With r2SCAN+U, we obtain for Cr(SO4)F (space group #2) an electric field gradient V_zz at S of -0.85 ×10²¹ V/m², a (V_xx − V_yy)/V_zz at the S site of 0.98, a modulus of the sulfur nuclear quadrupole coupling e²Qq/h of 1.43 MHz, a S NQR frequency ν_NQR (highest line) of 0.825 MHz, an electric field gradient V_zz at F of 12.6 ×10²¹ V/m² and a (V_xx − V_yy)/V_zz at the F site of 0.35.